First-principles data

At the DFT (r2SCAN) level, Y2Ti4O11 in C2/c, No. 15 shows an avg. on-site spring constant k of Y of 186 N/m, an avg. on-site spring constant k of Ti of 399 N/m and an avg. on-site spring constant k of O of 216 N/m.
At the G0W0@r2SCAN (with r2SCAN's spin-orbit coupling added) level, Cd4Zn4S7 in F-43m, No. 216 shows a smallest direct bandgap in single-shot GW (G₀W₀) with spin–orbit effects of 2.41 eV and a calculated difference between the direct and fundamental band gaps (G0W0+SOC) of 0.14 eV.
According to r2SCAN+rVV10 with HSE06 band edges, a vacancy on the titanium sublattice in Pb2Ti3O8 in C2/m, No. 12 (site multiplicity 4, Wyckoff letter h, frac. coords 0 0.26 0.5) (remark: further charges may be stable) has a zero-phonon line for electron capture in charge state -2 of 2.10 eV and a mean energy of the phonons coupled to electron capture by a center of charge -2 of 61 meV.
At the DFT (r2SCAN) level, La2PtO4 in I4/mmm, No. 139 shows a per-atom electron population of the occupied O(2p) states of 4.8 and an O 2p-band center vs. EF (occupied states) of -3.04 eV.
According to DFT (r2SCAN), CuAgIn in Pnma, No. 62 has a real part of the relative permittivity at 633 nm of -18 and an imaginary part of the dielectric constant at a wavelength of 633 nm of 23.
According to r2SCAN+rVV10, Y5PdSb2 in Pnma, No. 62 has a N(EF) including spin-orbit coupling of 0.55 per eV per atom.
According to r2SCAN with HSE06 band edges, a vacancy on the niobium sublattice in Ca3Al3NbSi2O14 in P321, No. 150 has a number of unpaired electrons in the +3 charge state of 0.00, a number of unpaired electrons in the +2 charge state of 1, a number of unpaired electrons in the 0 charge state of 1, a number of unpaired electrons in the -1 charge state of 0.00, a number of unpaired electrons in the -4 charge state of 1 and a number of unpaired electrons in the -5 charge state of 0.00.
According to DFT (r2SCAN), Sr3TiRuO7 in I4mm, No. 107 (remark: has imaginary modes; may be too low, without LO-TO splitting) has a maximum phonon wavenumber of 813 cm-1.
According to r2SCAN+rVV10 shifted to the HSE06 gap, KTl2BSe3 in P21/m, No. 11 has a calculated optical absorption onset relative to Eg of 0.53 eV, a direct absorption onset at α = 10 μm⁻¹ of 2.64 eV, an absorption coefficient at 589 nm from direct transitions of 1.5 per μm and a maximum theoretical PV efficiency for a 0.5-micrometer-thick absorber (direct absorption only) of 15.9 %.
At the mBEEF level, SrPt2Hg3 in P6/mmm (on the lattice of SrPt2Zn3) shows a D(E) averaged from about 0.2 eV below to about 0.2 eV above EF of 0.369 states/eV per atom.
According to r2SCAN+rVV10, BeSiSb2 (103) in I-42d, No. 122 (remark: may be polar) has a surface energy of 1.05 J/m^2.
At the DFT (r2SCAN) level, SrScMgPt2 in I-4m2, No. 119 shows an imaginary part of the interband dielectric function at 0.5 eV of 42, an imaginary part of the interband dielectric function at 0.75 eV of 31, an imaginary part of the interband dielectric function at 1 eV of 24, an imaginary part of the interband dielectric function at 1.25 eV of 19, an imaginary part of the interband dielectric function at 1.5 eV of 17 and an imaginary part of the interband dielectric function at 2 eV of 12.
At the DFT (r2SCAN) level, Tb2PtAl6Si4 in R-3m, No. 166 shows a N(EF) including spin-orbit coupling of 0.22 per eV per atom.
At the DFT (r2SCAN) level, BaPd2SnAs in I4/mmm, No. 139 shows a per-atom electron population of the occupied Sn(5p) states of 2.8, a Sn 5p-band center vs. EF (occupied states) of -2.96 eV, a per-atom electron population of the occupied As(4s) states of 1.7, an As 4s-band center vs. EF (occupied states) of -11.06 eV, a per-atom electron population of the occupied As(4p) states of 3.9 and an As 4p-band center vs. EF (occupied states) of -3.23 eV.
According to r2SCAN+rVV10, C7H18Br2N4OPdS in P-1 has an absolute value of the nuclear quadrupole coupling constant of sulfur of 33.5 MHz and a position of the highest-frequency peak in the sulfur NQR spectrum of 17.1 MHz.
According to DFT (r2SCAN), GaCr5Se8 in F-43m, No. 216 has a crystallographic density Dx of 5.34 g cm⁻³, a decomposition energy ΔEd (compound minus competing phases) of 6 meV/atom, a cohesive energy (E_coh) of 3.70 eV atom⁻¹ and a DOS at EF of 0.05 per eV per atom.
According to DFT (r2SCAN), Ba2Sr6PdPt in Fm-3m, No. 225 has a principal component of the electric field gradient at the barium site of 0.00 ×10²¹ V/m², a principal component of the electric field gradient at the strontium site of -8.03 ×10²¹ V/m², a Sr quadrupolar asymmetry parameter ηQ of 0.00, an absolute value of the nuclear quadrupole coupling constant of strontium of 59.2 MHz, a position of the highest-frequency peak in the strontium NQR spectrum of 9.87 MHz and a principal component of the electric field gradient at the palladium site of 0.00 ×10²¹ V/m².
At the DFT (r2SCAN) level, YSc2AlN in P4/mmm, No. 123 shows a minimum Sc–N interatomic distance of 2.22 angstrom, a minimum Y–N interatomic distance of 2.36 angstrom and a minimum Y–Al interatomic distance of 3.14 angstrom.
According to r2SCAN+rVV10, CsLi2(NH2)3 in Cmcm, No. 63 (remark: has imaginary modes) has a lowest phonon frequency ω_min (imaginary shown as negative) of -145 cm-1, a maximum phonon wavenumber of 3498 cm-1 and a maximum longitudinal phonon frequency at the Gamma point of 3497 cm-1.
According to DFT (r2SCAN), MnNiAl2 in P4/mmm (remark: metallic, and in good metals electrons carry most of the heat) has a bulk-to-shear modulus ratio of 1.89, a compressional wave velocity of 6.27 km/s, a shear sound velocity of 3.49 km/s, a mean sound speed of 3.89 km/s, a θD of 496 K and a minimum lattice thermal conductivity of 1.4 W m⁻¹ K⁻¹.
At the r2SCAN+rVV10 level, Cs2KBP2 in C2/m, No. 12 (at T = 300 K) shows a phononic part of the thermal conductivity of 0.47 W m⁻¹ K⁻¹, a κL (isotopically pure) of 0.47 W m⁻¹ K⁻¹, a lattice thermal conductivity including grain-boundary scattering (100 nm grains) of 0.41 W m⁻¹ K⁻¹, a phonon thermal diffusivity Dph of 0.44 mm²/s and a constant-volume heat capacity of 1.07 MJ/(m³ K).
According to DFT (r2SCAN), SrAl5 in P6/mmm, No. 191 has a mean atoms-in-molecules (AIM) basin volume for Sr of 19.5 Å3 and a mean atoms-in-molecules (AIM) basin volume for Al of 20.9 Å3.
At the DFT (r2SCAN) level, Mg4Au5In in P4/mmm, No. 123 shows an Au-5d N(EF) per eV per Au atom of 0.051, an In-5s N(EF) per eV per In atom of 0.17 and an In-5p N(EF) per eV per In atom of 0.34.
According to DFT (r2SCAN), SrMg2In9 in P4/mmm has a Sr-4d N(EF) per eV per Sr atom of 0.51, an In-5s N(EF) per eV per In atom of 0.11 and an In-5p N(EF) per eV per In atom of 0.35.